Calculated properties

According to r²SCAN + spin-orbit coupling, tetragonal strontium chromate (space group #141) has a valence spin splitting of 0.00 meV, a valence spin splitting coefficient α of 0.00 eV Å, a conduction spin splitting of 0.00 meV and a conduction spin splitting coefficient α of 0.00 eV Å. According to r²SCAN + spin-orbit coupling, C18H15NO6 (space group P-1) has a valence spin splitting of 0.00 meV, a valence spin splitting coefficient α of 0.00 eV Å, a conduction spin splitting of 0.00 meV and a conduction spin splitting coefficient α of 0.00 eV Å. At the r²SCAN + spin-orbit coupling level, Kurrol's salt (NaPO3) (space group P21/c) shows a valence spin splitting of 0.00 meV, a valence spin splitting coefficient α of 0.00 eV Å, a conduction spin splitting of 0.00 meV and a conduction spin splitting coefficient α of 0.00 eV Å. At the r²SCAN + spin-orbit coupling level, C10H4Br4N2 (space group Cc) shows a valence spin splitting of 12 meV and a conduction spin splitting of 0.00 meV. At the r²SCAN + spin-orbit coupling level, triclinic C₂₂H₂₆O₄ (space group #2) shows a valence spin splitting of 0.00 meV, a valence spin splitting coefficient α of 0.00 eV Å, a conduction spin splitting of 0.00 meV and a conduction spin splitting coefficient α of 0.00 eV Å. At the r²SCAN + spin-orbit coupling level, rock salt radium oxide shows a valence spin splitting of 0.00 meV, a valence spin splitting coefficient α of 0.00 eV Å, a conduction spin splitting of 0.00 meV and a conduction spin splitting coefficient α of 0.00 eV Å. According to r²SCAN + spin-orbit coupling, triclinic Li₃Ag₃P₂S₈ (space group #1) has a valence spin splitting of 4 meV, a valence spin splitting coefficient α of 0.08 eV Å and a conduction spin splitting of 0.00 meV. At the r²SCAN + spin-orbit coupling level, monoclinic Pb₂ZnTeO₆ (space group #12) shows a valence spin splitting of 0.00 meV, a valence spin splitting coefficient α of 0.00 eV Å, a conduction spin splitting of 0.00 meV and a conduction spin splitting coefficient α of 0.00 eV Å. According to r²SCAN + spin-orbit coupling, monoclinic ZnN₂H₄Te (space group #4) has a valence spin splitting of 6 meV, a valence spin splitting coefficient α of 0.07 eV Å, a conduction spin splitting of 16 meV and a conduction spin splitting coefficient α of 0.14 eV Å. According to r²SCAN + spin-orbit coupling, triclinic KH₂S₄ (space group #1) has a valence spin splitting of 0.00 meV and a conduction spin splitting of 3 meV. At the r²SCAN + spin-orbit coupling level, monoclinic lanthanum tetraphosphate (space group #15) shows a valence spin splitting of 0.00 meV, a valence spin splitting coefficient α of 0.00 eV Å, a conduction spin splitting of 0.00 meV and a conduction spin splitting coefficient α of 0.00 eV Å. At the r²SCAN + spin-orbit coupling level, rhombohedral C₉H₁₂F₉OP (space group #161) shows a valence spin splitting of 0.00 meV and a conduction spin splitting of 0.00 meV.